{"compound": "IrCu", "space_group": "No. 166", "method": "GGA-PBEsol", "product of resistivity and electron mean free path, averaged over directions [10⁻¹⁶ Ω m²]": 5.292, "bulk resistivity × MFP, basal plane [10⁻¹⁶ Ω m²]": 5.012, "out-of-plane (c-axis) ρλ product [10⁻¹⁶ Ω m²]": 5.957, "Poisson's ratio (Hill)": 0.319, "longitudinal sound speed in the polycrystalline material [km/s]": 5.056, "vt (polycrystal) [km/s]": 2.605}